amorphous Si47B34P19 oxide | r2SCAN+rVV10 (remark: a learned potential made the glass) | minimum thermal conductivity at 300 K (Cahill-Pohl model): 0.93 W m⁻¹ K⁻¹ | high-temperature minimum thermal conductivity (Cahill model): 1.0 W m⁻¹ K⁻¹ | longitudinal acoustic (LA) sound velocity v_LA: 5.07 km s⁻¹ | S-wave velocity: 2.91 km s⁻¹
Cs2PdAt2Cl4 [I4/mmm] | r2SCAN+rVV10 | cesium electric field gradient (V_zz): 2.95 ×10²¹ V/m² | electric field gradient asymmetry η at the cesium nucleus: 0.00 | Cs NQCC (absolute value): 0.245 MHz | Cs NQR frequency ν_NQR (highest line): 0.052 MHz | astatine electric field gradient (V_zz): 261 ×10²¹ V/m² | electric field gradient asymmetry η at the astatine nucleus: 0.00
EuMg3Ge3 [Cmcm] | r²SCAN | heat of formation: -0.47 eV/atom
Cr2TcO6 [P42/mnm] | r2SCAN+U | heat of formation: -2.05 eV/atom